[vdW-DF] hcp Tc (P6_3/mmc): cell volume = 29.97 Å³, number of atoms in the cell = 2, volume per atom = 14.99 Å³
[DFT (r2SCAN)] La2YTa3O12 (C2/c): cell volume = 958.3 Å³, number of formula units Z = 4, volume per atom = 13.31 Å³
[DFT (r2SCAN)] cubic TiS2 (Fd-3m): cell volume (Z = 16) = 944.6 Å³, volume per atom = 19.68 Å³
[BLYP] LaRu2P2 (I4/mmm): cell volume = 191.0 Å³, number of atoms in the cell = 10
[r2SCAN+rVV10] K3CuCl5 (C2/c): cell volume (36 atoms) = 937.1 Å³
[r2SCANh] Sr3Nb2O8 (R-3m): cell volume (hexagonal axes) = 608.8 Å³, number of atoms in the cell = 39, volume per atom = 15.61 Å³
[DFT (r2SCAN)] Na3WN3 (Cmc2_1): cell volume = 430.9 Å³, number of atoms in the cell = 28
[hybrid DFT (HSE06)] Ba2SrAsN (Ama2): cell volume = 585.6 Å³, number of atoms in the cell = 20, volume per atom = 29.28 Å³
[vdW-DF2] In3AlAs3Sb (R3m): cell volume (hexagonal axes) = 775.9 Å³, number of formula units Z = 3, volume per atom = 32.33 Å³
[r2SCAN+rVV10] Au2TaI2F5 (P-1): cell volume (20 atoms) = 450.2 Å³
[DFT (PBEsol)] LaGaAl2O6 (P-1): cell volume = 244.1 Å³, number of formula units Z = 2
[hybrid DFT (HSE06)] ZnZr3 (P63/mmc): cell volume = 165.9 Å³, number of atoms in the cell = 8
[PET-OMAD-S (machine-learned potential)] Pb5CdSeTe5 (P3m1): cell volume (Z = 1) = 376.9 Å³
[GFN1-xTB (tight binding)] hcp Ag (P6_3/mmc): cell volume = 37.83 Å³, number of atoms in the cell = 2, volume per atom = 18.92 Å³
[DFT (PBEsol)] RuCuAl (P4/nmm): cell volume = 76.14 Å³, number of formula units Z = 2
[SevenNet-l3i5 (machine-learned potential)] Ag2S (P6_3/mmc): cell volume (6 atoms) = 110.1 Å³, volume per atom = 18.35 Å³
[r2SCAN+rVV10] CuCF6 (C2/m): cell volume = 413.8 Å³, number of atoms in the cell = 32
[hybrid DFT (HSE06)] Cs2BaCdAs2 (Pccm): cell volume = 460.9 Å³, number of formula units Z = 2
[PBEsol+D3(BJ)] cubic Li3Sb: cell volume (16 atoms) = 255.4 Å³, volume per atom = 15.96 Å³
[PET-OMAD-S (machine-learned potential)] ordered CuScSeTe0.5S0.5 (P1): cell volume = 161.3 Å³, number of atoms in the cell = 8
[r2SCAN+rVV10] ZrSnF6 (Cmme): cell volume = 440.6 Å³, number of formula units Z = 4
[MACE-MPA-0 (machine-learned potential)] NbMoPt2 (Pm): cell volume = 127.3 Å³, number of atoms in the cell = 8, volume per atom = 15.91 Å³
[optB86b-vdW] ordered Zn2PdGa0.5Al0.5 (P-6m2): cell volume = 124.5 Å³, number of atoms in the cell = 8
[DFT (r2SCAN)] BaMnS3 (P6_3/mmc): cell volume = 223.4 Å³, number of atoms in the cell = 10, volume per atom = 22.34 Å³
[DFT (PBEsol)] Hg2Ge (Fm-3m): cell volume = 285.3 Å³, number of formula units Z = 4
[DFT (r2SCAN)] HfCuSn (P63/mmc): cell volume = 108.6 Å³, number of atoms in the cell = 6
[DFT (LDA)] YAlN2 (P4/mmm): cell volume (Z = 1) = 46.65 Å³, volume per atom = 11.66 Å³
[hybrid DFT (HSE06)] Na2CoGaO4 (Pc): cell volume (Z = 2) = 213.8 Å³
[DFT (LDA)] NaTl-type LiZn (Fd-3m): cell volume = 206.5 Å³, number of atoms in the cell = 16, volume per atom = 12.91 Å³
[DFT (PBEsol)] Li2ClF (P4/mmm): cell volume (4 atoms) = 50.62 Å³
[hybrid DFT (HSE06)] Zr8Si3Ge (P422): cell volume = 233.1 Å³, number of formula units Z = 1
[DFT (PBEsol)] NaTaF6 (P42/mcm): cell volume (16 atoms) = 226.3 Å³